Computed values

r²SCAN predicts that beta-AgGaO₂ ((100) biaxial strain, ε = +0.5%) has a strong-absorption edge at α = 10 × 10⁴ cm⁻¹ of 3.248 eV, a reflectance at 589 nm of 13.19 %, an index of refraction n for 589 nm light of 2.103, an optical constant k at λ = 589 nm of 0.247, an index of refraction n for 193 nm light of 1.926 and an optical constant k at λ = 193 nm of 0.710. r²SCAN gives Ca₂YAu₆ (C2/m) an absorption cross section per unit volume of a small sphere in water from 400 to 700 nm of 23 μm²/μm³ and an absorption cross section per unit volume of a small sphere in water from 700 to 1350 nm of 6.0 μm²/μm³. PBE+D3 gives half-Heusler TiCoSb an incompressibility of 156 GPa. r²SCAN predicts that La₅Zn₂Al (I4/mcm) has a La 5d orbital occupancy per atom of 2.4, a normalized first moment of the occupied La 5d projected density of states about EF of -1.23 eV, a La 4f orbital occupancy per atom of 0.1, a normalized first moment of the occupied La 4f projected density of states about EF of -0.73 eV, a Zn 3d orbital occupancy per atom of 9.9 and a normalized first moment of the occupied Zn 3d projected density of states about EF of -7.12 eV. r2SCAN+D3 predicts that amorphous silicon-arsenic-antimony-tellurium (13 at.% Si, 31 at.% As, 15 at.% Sb and 41 at.% Te) (remark: a learned potential made the glass) has a form. energy of 0.051 eV/atom. MN15 gives Bi₂Ge₂O₇ (C2/m) a calculated direct band gap of 4.840 eV and a median of the optical transition energies of 10.20 eV. r2SCAN with HSE06 band edges predicts that an In interstitial (Inᵢ) in Ra₂In₂O₅ (Ima2) (growth conditions giving the lowest defect formation energy) (remark: further charges may be stable) has a formation energy at the VBM for charge state +3 of -2.38 eV. r2SCAN+rVV10 shifted to the HSE06 gap predicts that C₁₅H₂₃NO₅ (P1) has a real part of the refractive index at 589 nm with the electric field 52° off the b axis of 1.56, a refractive index at 589 nm at 32° to the c axis of 1.67 and a principal refractive index at 589 nm (34° from a) of 2.18. r2SCAN+rVV10 with HSE06 band edges predicts that Fm3̄m HoS(100)/Cmc2₁ SrBi₂Ta₂O₉(100) (remark: this method failed a lab check: a barrier's change between two metals on one substrate; 4f levels left out) has an n-type Schottky barrier of 1.23 eV and a p-type Schottky barrier of 2.51 eV. PET-OMAD-S (machine-learned potential) predicts that Sr₄Au₄In₃Ag (P1) has a formation energy of -0.59 eV/atom. r2SCAN+rVV10 gives Ba2ScAg3Bi4 (P-4m2) (remark: metallic, and in good metals electrons carry most of the heat) a B/G of 2.59, a longitudinal sound velocity vL of 2.99 km s⁻¹, a shear-wave speed cs of 1.51 km s⁻¹, a mean sound velocity vm of 1.69 km s⁻¹, a characteristic Debye temperature Θ of 163 K and a κL,min of 0.35 W/m·K. r²SCAN gives DyCoSn₂ (P1̄) a ρ of 8.69 g/cm3. r2SCAN + SOC gives electrons in spinel MgSc2Se4 (Fd-3m) a Seebeck coefficient (1e+18 cm⁻³ doping, 900 K) of -626 uV/K, a Seebeck coefficient (1e+19 cm⁻³ doping, 900 K) of -430 uV/K, a Seebeck coefficient (1e+20 cm⁻³ doping, 900 K) of -253 uV/K and a Seebeck coefficient (1e+21 cm⁻³ doping, 900 K) of -124 uV/K. r²SCAN gives Sr2Ag6Sn (P-3m1) an average QTAIM atomic volume of Sr of 19.8 Å³, an average QTAIM atomic volume of Ag of 23.1 Å³ and an average QTAIM atomic volume of Sn of 29.5 Å³. r2SCANh gives Pb4SnTe5 (R-3m) a net magnetization of 0.00 μ_B/atom. r²SCAN gives Fe₂IrPd (Pmmm) a density of states at the Fermi energy including spin-orbit interaction of 0.57 per eV per atom.